AlB2-type TiB₂ | AM05 | ΔE_f: -1.13 eV/atom; vs measured: formation enthalpy -71 kcal/mol (C32, hexagonal)
Co₂Cu₄AgMg in Pmm2 | MACE-MPA-0 (machine-learned potential) | ΔE_f: 0.19 eV/atom